Calculated properties

| Crystal | Space group | Method | Result |
|---|---|---|---|
| NpCsSiS4 | P-1 | r²SCAN+rVV10 | magnitude of m_s(Np) with SOC 3.56 μB |
| Sr2CuTeO6 (strontium copper tellurate) | I4/m | r2SCAN meta-GGA | DOS effective mass m_d* of the conduction band 18 m_e; effective density of states at the conduction band edge at room temperature 1.8e+21 cm⁻³; CB1–CB2 separation within the CBM spin channel 1.60 eV; m_h* 1.6 m_e; valence-band density-of-states effective mass 1.7 m_e; VB effective density of states at room temperature 5.5e+19 cm⁻³ |